Computed values

| Compound | Space group | System | Functional | Remark | Result | observed |
|---|---|---|---|---|---|---|
| (100) Li₂MgSnSe₄ surface | Aem2 | - | r2SCAN+rVV10 | - | surface energy σ 0.6 J/m² | - |
| C₅H₂₂B₁₁NSn | P-1 | - | r2SCAN+rVV10 | - | 2p orbital population per N atom (occupied states) 3.4; DOS-weighted average of E − E_VBM over occupied N 2p states -5.63 eV; 1s orbital population per H atom (occupied states) 0.8; DOS-weighted average of E − E_VBM over occupied H 1s states -3.65 eV; 5s orbital population per Sn atom (occupied states) 1.0; DOS-weighted average of E − E_VBM over occupied Sn 5s states -6.51 eV | - |
| a-Zn-In-W-O (cation ratio Zn:In:W = 66:17:17) | - | - | r2SCAN with HSE06's shift | a learned potential made the glass | calculated Tauc-plot optical bandgap 3.200 eV; index of refraction at 633 nm 2.054 | - |
| LaGa6Al | P4/mmm | +2% uniaxial strain along [110] | DFT-PBEsol | doubtful | average DOS within approximately ±0.2 eV of the Fermi level 0.378 states/eV per atom; elastic strain energy -0.719 meV atom⁻¹ | - |
| TaGa2Al | I4/mmm | - | DFT-HSE06 | - | average DOS within approximately ±0.2 eV of the Fermi level 0.119 states/eV per atom; G_Hill 104.1 GPa; Young's modulus (Voigt–Reuss–Hill average) 250.7 GPa; elastic constant C11 272.9 GPa; elastic constant C12 90.02 GPa; elastic constant C13 64.86 GPa | - |
| AgInHfS4 | Imma | - | HSE06+SOC | - | thermoelectric power of the undoped crystal at 900 K with density-of-states scattering -836 μV K⁻¹ | - |
| MgZnO2 | P3m1 | holes | HSE06+SOC | - | Seebeck coefficient α for a doping density of 1e+18/cm³ at 600 K 817 μV K⁻¹; Seebeck coefficient α for a doping density of 1e+19/cm³ at 600 K 619 μV K⁻¹; Seebeck coefficient α for a doping density of 1e+20/cm³ at 600 K 422 μV K⁻¹; Seebeck coefficient α for a doping density of 1e+21/cm³ at 600 K 233 μV K⁻¹ | - |
| CaCuTeF | P4/nmm | n-type conduction | r2SCAN+SOC | - | maximum power factor divided by relaxation time at 300 K 32 ×10¹⁰ W/(m K² s); maximum power factor divided by relaxation time at 600 K 75 ×10¹⁰ W/(m K² s); maximum power factor divided by relaxation time at 900 K 100 ×10¹⁰ W/(m K² s) | - |
| ZnIn₂Se₄ | P-42m | Cl substitutional on Se (Cl_Se), site fraction 1/16 | DFT-PBEsol | - | calculated largest energy gap near the Fermi level 0.739 eV; calculated HOMO-LUMO energy gap ΔEHL 0.000 eV | undoped ZnIn2Se4 (phase not stated): band gap = 1.82 eV (one of three discrepant reported values) |
| CaIn₂P₂ | P6₃/mmc | at 300 kelvin | DFT-r2SCAN | - | κL 6.0 W/(m·K); lattice thermal conductivity without isotope scattering 6.1 W/(m·K); lattice contribution to the thermal conductivity with 100 nm grains 3.3 W/(m·K); lattice thermal diffusivity 3.9 mm²/s; CV 1.55 MJ/(m³ K); heat-capacity-weighted anharmonic linewidth-to-frequency ratio in percent 1.5 | - |
| C₆H₁₇BiN₂O₅ | P-1 | - | DFT-r2SCAN | - | me* 1.77 mₑ | - |
| (101) BaAuSn₃ surface | I4mm | terminated by half a layer of Ba over Sn and Sn | DFT-r2SCAN | - | E_vac − EF 2.9 eV | - |